Computed values

- PbC4O4 in I41/amd: r2SCAN shear modulus 11.8 GPa, tensile modulus 33.2 GPa, transverse contraction ratio 0.40, mass per unit volume 3.78 g/cm3, modulus of hydrostatic compression 51.3 GPa, universal anisotropy index A^U 24
- CuMg2O3 in #12: r2SCAN dE_g/dP -19.2 meV/GPa, calculated V(dE_g/dV) 2.70 eV, calculated volume deformation potential of the minimum direct band gap 2.91 eV, logarithmic derivative of the magnetic moment with respect to volume -0.12, modulus of hydrostatic compression 140 GPa
- crystalline Nb3Hf on amorphous ZrO2 with 7 O/nm² between them: r²SCAN with HSE06 band edges (remark: a learned potential made the glass; doubtful) barrier height ΦBp 4.234 eV
- Y2MoAl3 in #166: r2SCAN (remark: metallic, and in good metals electrons carry most of the heat) electronic part of the thermal conductivity at room temperature derived from the electrical resistivity via the W–F law 12 W/(m K), K/μ 1.52, longitudinal wave speed cL 6.08 km s⁻¹, transverse sound velocity 3.60 km s⁻¹, mean sound speed 3.99 km s⁻¹, θD 437 K, theoretical minimum κL 1.0 W/(m K)
- BaAl2Si2 in #139: r2SCAN Si quadrupolar asymmetry parameter ηQ 0.00
- SrNi2In3 in #191: PBEsol minimum optical phonon frequency ω_min at the Γ point (imaginary modes negative) 58.25 cm⁻¹
- crystalline Ta3WN4/a-HfSiO4 gate stack, with 7 O/nm² at the interface: r2SCAN (remark: a learned potential made the glass) electrode work function (WF) after interface cleavage 6.393 eV
- SiP in #166: r²SCAN+rVV10 density of states effective mass for electrons 1.6 m₀, NC (300 K) 5e+19 cm^-3, energy of the next conduction band above the lowest one 0.06 eV, hole mass 0.41 m₀, valence band DOS mass 0.78 m₀, 300 K effective density of valence-band states NV 1.7e+19 cm^-3
- Ta4FeRu3 in #139: r²SCAN + spin-orbit coupling Ta orbital moment for magnetization along the c axis 0.006 μ_B, Fe orbital moment for magnetization along the c axis 0.074 μ_B
- Ni5ZnAl6 in #65: r2SCAN Ni–Al nearest-neighbor distance 2.44 Å, Zn–Al nearest-neighbor distance 2.55 Å
- orthorhombic GdScO3, +3% uniaxial strain along [100]: TASK largest on-site spin moment 6.752 μ_B
- C14H13NO in Pc: r²SCAN+rVV10 shifted to the HSE06 gap principal index of refraction at λ = 589 nm with vibration direction 20° from c 1.67, n (E ∥ b, λ = 589 nm) 1.83, RI at 589 nm (vibration direction 27° from a) 2.70
- Y2SiSe in #141: r2SCAN ΔHf -1.53 eV atom⁻¹
- TaIr2 in #65: r2SCAN number of electrons in occupied 5d states per Ta atom 3.9, occupied Ta 5d band centre relative to EF -3.88 eV, number of electrons in occupied 5d states per Ir atom 7.9, occupied Ir 5d band centre relative to EF -3.87 eV
- Ag2Mn3S6 in C2/m, at 300 K: r2SCAN 100 × F_cubic/F_harmonic at classical thermal displacements 22, % of heat-carrying phonon scattering from 4ph processes 29, 100 × κC/(κP + κC) 35
- Zr3InCN in #164: r2SCAN 4d-projected local density of states at the Fermi level per eV per zirconium atom 0.66, 5s-projected local density of states at the Fermi level per eV per indium atom 0.021, 5p-projected local density of states at the Fermi level per eV per indium atom 0.16, 2p-projected local density of states at the Fermi level per eV per carbon atom 0.038, 2p-projected local density of states at the Fermi level per eV per nitrogen atom 0.21
- LiNbO3 in R-3c, on the lattice of LiUO3: r2SCAN C33 204.5 GPa, C44 97.97 GPa, ν (Hill average) 0.024, longitudinal sound velocity vl (polycrystalline) 6.389 km s⁻¹, transverse elastic wave velocity in the polycrystal 4.461 km s⁻¹, Debye temperature from elastic wave velocities 616.2 K [lab value: unstrained LiNbO3 (R3c): Poisson's ratio 0.25, longitudinal speed of sound 6570 m/s, transverse speed of sound 3600 m/s (single crystal, quasi-shear wave, about 5 deg from Z axis in Y-Z plane), Debye temperature 503 K]
- Fe5Ir3 in Cmmm: r2SCAN L* (CIELAB colour) 77, CIELAB a* (+ red, − green) 1, CIELAB b* 0.00, CIELAB chroma C* 1
- Pbca PdSe2(001) on R-3m CuCrO2(1-102): r²SCAN+rVV10 work of separation W_sep 0.724 J m-2, smallest cross-interface atomic separation 2.64 Å, interfacial dipole energy 0.176 eV
- BaLa2Te4 in #63: r²SCAN+rVV10 absolute value of the nuclear quadrupole coupling constant of lanthanum 26.4 MHz, max. NQR freq. (La) 5.59 MHz
- MgV2Pd9 in #123: r2SCAN second-order elastic constant C11 217 GPa, second-order elastic constant C12 149 GPa, second-order elastic constant C13 140 GPa, second-order elastic constant C33 214 GPa, second-order elastic constant C44 95.4 GPa, second-order elastic constant C66 106 GPa
- BaMg2(AsO4)2 in #148, at 300 K: r2SCAN lattice contribution to the thermal conductivity parallel to a 4.2 W/(m K), phonon thermal conductivity along b 4.2 W/(m K), lattice part of the thermal conductivity along c 1.6 W/(m K)
- SrPdAuAsSb in #129: r2SCAN atomic volume 22.9 Å^3/atom
- MgO, pair made of a hydrogen interstitial and the oxygen vacancy: PBE0 (remark: the atom fills the vacancy) (3+/+) level relative to the valence band maximum 1.18 eV
- HfCoGa in #189: r2SCAN per-axis rms displacement of Hf atoms from equilibrium at 0 K 0.030 Å, per-axis rms displacement of Co atoms from equilibrium at 0 K 0.040 Å, per-axis rms displacement of Ga atoms from equilibrium at 0 K 0.039 Å
- TiCrB in #12: r2SCAN zz component of the Ti electric-field-gradient tensor in its principal axis system 0.86 ×10²¹ V/m², Ti quadrupolar asymmetry parameter ηQ 0.63, absolute value of the nuclear quadrupole coupling constant of titanium 5.13 MHz, max. NQR freq. (Ti) 1.05 MHz, zz component of the Cr electric-field-gradient tensor in its principal axis system 3.00 ×10²¹ V/m², Cr quadrupolar asymmetry parameter ηQ 0.56
- YPt8P2 in #12, (001)-oriented surface: r2SCAN specific surface energy 1.16 J m-2
- Sr2YTaO6 in P21/c, O vacancy, site 4e at 0.18 0.02 0.27: r²SCAN with HSE06 band edges (remark: further charges may be stable) (2+/+) level relative to the valence band maximum 3.50 eV, (2+/+) level's depth below the conduction band minimum 1.97 eV, (+/0) level relative to the valence band maximum 4.45 eV, (+/0) level's depth below the conduction band minimum 1.03 eV
- C4H3FN2O2 in #14: r²SCAN+rVV10 electron effective mass along the b axis 3.1 m₀, me* at 3° from the (100) plane normal 3.6 m₀, electron effective mass along a direction 3° from [001] 13 m₀
- Rb2LiAlAs2 in Ibam: HSE06 calculated Eg (direct) 2.29 eV, calculated electronic band gap Eg with SOC included 2.13 eV
- RhCoNi2Pt2 in #8: PBEsol net magnetization 0.81 μB/atom
- Y3BS2 in #70: r2SCAN Re(ε) at 633 nm 2.2, imaginary part of the relative permittivity at 633 nm 7.9